Computed values

r²SCAN+rVV10 gives Mn3PtN in P4/nmm, tetragonal a net moment of 0.00 μB/formula unit. r2SCAN predicts that Rb2Pt2Pb in Ibam, orthorhombic has a net moment of 0.00 μB/formula unit. r2SCAN predicts that CaMn2S3 in P-3m1 (remark: another spin order may be lower) has a net moment of 10.00 μB/formula unit. PBE+D3(BJ) predicts that WVSe2Te2 in P3m1, trigonal (remark: another spin order may be lower) has a net moment of 0.83 μB/formula unit.